[PET-MAD-S 1.6 (machine-learned potential)] orthorhombic Mg2Ge2P3As (space group #38), P1 order with 50% unlike pairs: polycrystalline shear wave velocity = 2.647 km/s, Debye temperature from elastic constants = 309.3 K
[MACE-MPA-0 (machine-learned potential)] monoclinic ordered MnAl0.75Ga2.25 (space group #10): polycrystalline shear wave velocity = 2.799 km/s, Debye temperature from elastic constants = 364.1 K
[PET-OMat-S (machine-learned potential)] monoclinic Hf3ZrIr4Ni4 (space group #8): polycrystalline shear wave velocity = 2.127 km/s, Debye temperature from elastic constants = 283.4 K
[r²SCAN] tetragonal CoNi2Al3 (space group #123), on the lattice of CoNi2Ga3: polycrystalline shear wave velocity = 3.976 km/s, Debye temperature from elastic constants = 578.3 K
[PET-OMAD-S (machine-learned potential)] SrPd3PtAg (space group R3m): polycrystalline shear wave velocity = 2.071 km/s, Debye temperature from elastic constants = 264.5 K
[PBEsol] Li2AlGaSe4 (space group I-4): polycrystalline shear wave velocity = 2.095 km/s, Debye temperature from elastic constants = 245.3 K
[EAM (force field)] triclinic Co2Ni5Pt3Cu6 (space group #1): polycrystalline shear wave velocity = 2.229 km/s, Debye temperature from elastic constants = 328.9 K
[SevenNet-0 (machine-learned potential)] Mg2La2Ag2SiGe3 (space group C2): polycrystalline shear wave velocity = 1.922 km/s, Debye temperature from elastic constants = 231.8 K
[MACE-MPA-0 (machine-learned potential)] Hf3FeCo2Pt6 (space group C2/m): polycrystalline shear wave velocity = 2.603 km/s, Debye temperature from elastic constants = 348.4 K
[PET-OMAD-S (machine-learned potential)] trigonal NaLuTe2 (space group #156), P3m1 order with 38% unlike pairs: polycrystalline shear wave velocity = 1.310 km/s, Debye temperature from elastic constants = 141.2 K
[r²SCAN] orthorhombic LaGe (space group #63): polycrystalline shear wave velocity = 2.487 km/s, Debye temperature from elastic constants = 273.6 K
[PBEsol] AlScIn2N4 (space group C2/m): polycrystalline shear wave velocity = 4.222 km/s, Debye temperature from elastic constants = 624.4 K